First-principles data

formula & symmetry & theory & remark & result \\
\hline
MnPd$_{9}$Sn$_{2}$ & #123 & r²SCAN & - & mean Bader charge (Mn) 0.97 e; mean Bader charge (Pd) -0.30 e; mean Bader charge (Sn) 0.88 e \\
Al$_{5}$O$_{6}$(NO$_{2}$)(OH)$_{2}$ & #2 & r2SCAN+rVV10 & - & bulk modulus 89 GPa \\
CaRhF$_{6}$ & #149 & r²SCAN & - & vibrational free energy (50 K) 51 meV/atom; vibrational free energy (100 K) 48 meV/atom; vibrational free energy (200 K) 34 meV/atom; vibrational free energy (298 K) 11 meV/atom; vibrational free energy (600 K) -98 meV/atom; vibrational free energy (1000 K) -299 meV/atom \\
Cu$_{3}$Al$_{2}$Se$_{6}$ & #122 & r²SCAN & - & states at the Fermi level 0.70 per eV per atom \\
Ag$_{3}$Te & #221 & MS-PBEl & doubtful: it includes the strain energy of another functional's geometry & formation energy 0.0 eV per atom \\
Sr3Th2NpN6 & C2/m & r²SCAN & - & hole mass (along a) 1.3 m_e; hole mass (along b) 1.6 m_e; hole mass (normal to the ab plane) 10 m_e \\
EuYbH2Br2 & P4mm & r²SCAN & - & formation energy -1.5 eV per atom \\
Al$_{2}$Se$_{3}$ & #62 & r²SCAN & - & distance to the next valence band 0.00 eV \\